Computed values

DFT (PBEsol) gives tetragonal lanthanum aluminum germanide (space group I41md, tetragonal) a cell volume V of 273.8 Å³ and a number of formula units Z of 4.

EAM (force field) gives tetragonal AlCo4Ti5 (space group P4/mmm, tetragonal) (remark: doubtful: it relaxed to a cell whose proportions differ from the given one's by over 8%) a unit cell volume (10 atoms) of 148.1 Å³.

DFT (r2SCAN) predicts that Nb2CoCu (space group I4/mmm) has a unit cell volume (Z = 4) of 230.5 Å³ and a volume per atom of 14.40 Å³.

r²SCAN+D4 gives orthorhombic ordered In0.2Ga0.6Al0.2Sb (space group Imm2, orthorhombic) a cell volume of 596.5 Å³ and a number of atoms in the cell of 20.

DFT (PBEsol) predicts that monoclinic Cd2SnRb2Te4 (space group C2/m, monoclinic) has a unit cell volume (18 atoms) of 632.8 Å³.

DFT (PBEsol) predicts that trigonal In2Ga (space group P-3m1, trigonal) has a conventional cell volume of 69.65 Å³ and a number of formula units Z of 1.

r²SCAN+U gives cubic cerium monoxide (space group Fm-3m, cubic) a conventional cell volume (8 atoms) of 129.8 Å³.

hybrid DFT (HSE06) gives orthorhombic GaNb (space group Cmcm, orthorhombic) a unit cell volume of 131.2 Å³ and a number of atoms in the cell of 8.